| formula | space group | functional | calculated band gap [eV] |
|---|---|---|---|
| C16H16CuN2S4 | P21/c | HSE06 | 2.01 |